DFT results

We ran DFT-PBEsol on Be2CdSe3 (space group Cc) and found that its unit cell volume (24 atoms) is 481.3 Å³.
When Sc2NiSi6 (space group I4/mmm) is calculated with DFT-r2SCAN, the volume of the conventional unit cell is 281.9 Å³ and the number of formula units Z is 2.
When FeHfF7 (space group P21/m) is calculated with PBE+U, the cell volume (18 atoms) is 260.5 Å³.
We ran PW91 on CaCu5-type LaNi5 and found that its cell volume is 85.78 Å³ and its number of atoms in the cell is 6.
When Mg2HfAu2Ga2 (space group R-3m) is calculated with SCAN+rVV10, the conventional cell volume (hexagonal axes) is 374.8 Å³, the number of atoms in the cell is 21 and the volume per atom is 17.85 Å³.
When Zr2Mn3Ir (space group R-3m) is calculated with DFT-r2SCAN, the volume of the unit cell (hexagonal axes, 18 atoms) is 293.9 Å³.
When PrAg3Se3 (space group P-31m) is calculated with r2SCAN+rVV10, the unit cell volume (Z = 2) is 339.4 Å³ and the volume per atom is 24.24 Å³.
We ran DFT-r2SCAN on ScPt2Ga7 (space group I4/mmm) and found that its cell volume (20 atoms) is 345.4 Å³.